Calculated properties

Calculations on the lithium silver selenide LiAgSe in F-43m with DFT-PBEsol yield a unit cell volume (12 atoms) of 232.1 Å³.

Calculations on LaLuO3 in P21/m with PBEsol+D3(BJ) yield a volume of the unit cell of 139.1 Å³ and a number of atoms in the cell of 10.

Calculations on the cesium magnesium phosphide Cs4MgP2 in R-3m with DFT (r2SCAN) yield a unit-cell volume (hexagonal axes) of 974.0 Å³, a number of formula units Z of 3 and a volume per atom of 46.38 Å³.

With hybrid DFT (HSE06), we obtain for MgAg2Zn intermetallic in P4/mmm a unit cell volume of 68.56 Å³ and a number of formula units Z of 1.

With PET-MAD-S 1.6 (machine-learned potential), we obtain for SiGe in R3m a unit-cell volume (hexagonal axes) of 898.9 Å³ and a number of formula units Z of 21.

Calculations on CaLaRhNi in Amm2 with MACE-MPA-0 (machine-learned potential) yield a unit cell volume of 185.2 Å³, a number of atoms in the cell of 8 and a volume per atom of 23.16 Å³.

With DFT (r2SCAN), we obtain for Pt4ZnAu3 intermetallic in Fmm2 a volume of the unit cell of 508.8 Å³ and a number of formula units Z of 4.

With PET-OMat-S (machine-learned potential), we obtain for Y2Lu2As2SbBi in P2/m a conventional cell volume of 214.9 Å³ and a number of formula units Z of 1.

Calculations on fluorite-type BaBr2 in Fm-3m with r²SCAN+rVV10 yield a volume of the conventional unit cell of 450.1 Å³ and a number of atoms in the cell of 12.

With DFT-PBEsol, we obtain for the tin silicide Sn4Si3 in R3m a volume of the unit cell (hexagonal axes, Z = 6) of 1174 Å³.

With rMS-RPBEl, we obtain for Hf3Au intermetallic in Pm-3n a cell volume of 159.2 Å³ and a number of atoms in the cell of 8.

Calculations on the manganese vanadium oxide Mn2V3O8 in P6_3 with r²SCAN+U yield a cell volume of 288.9 Å³ and a number of formula units Z of 2.

With r²SCAN+rVV10, we obtain for Cs5Cu2In2ReSe10 in C2/c a cell volume (80 atoms) of 2642 Å³.

With hybrid DFT (HSE06), we obtain for Co2O2(SO4)·3H2O in Cc a cell volume (Z = 8) of 1224 Å³.

With hybrid DFT (HSE06), we obtain for Cd4O2SeS in I-4 a conventional cell volume (16 atoms) of 338.4 Å³.

With DFT (r2SCAN), we obtain for Ga3O3N in Pm a conventional cell volume of 359.5 Å³ and a number of atoms in the cell of 28.

With r²SCAN+rVV10, we obtain for KCuThSe2S in Cmcm a volume of the conventional unit cell of 620.4 Å³ and a number of atoms in the cell of 24.

Calculations on the tantalum vanadium nitride TaVN in Cm with rev-vdW-DF2 yield a cell volume V of 214.9 Å³, a number of formula units Z of 6 and a volume per atom of 11.94 Å³.

With PET-MAD-S 1.6 (machine-learned potential), we obtain for NaCuHgSnSSe3 in P1 a unit cell volume of 211.9 Å³ and a number of atoms in the cell of 8.

With DFT-PBEsol, we obtain for Sc2Pt7RhIn6 in Pm a volume of the unit cell (Z = 1) of 275.4 Å³.

With DFT (r2SCAN), we obtain for Cu2ZnAl2 intermetallic in Pmmn a unit cell volume (Z = 2) of 143.9 Å³.

Calculations on the cobalt nickel silicide CoNiSi4 in R-3m with PW91 yield a cell volume V (hexagonal axes, 18 atoms) of 237.5 Å³.

With DFT-PBEsol, we obtain for the magnesium ruthenium oxide MgRuO4 in I4_1/a (remark: doubtful) a volume of the conventional unit cell of 252.3 Å³ and a number of atoms in the cell of 24.

With PBE+D3(BJ), we obtain for rock-salt CaSe in Fm-3m a unit-cell volume (Z = 4) of 203.1 Å³.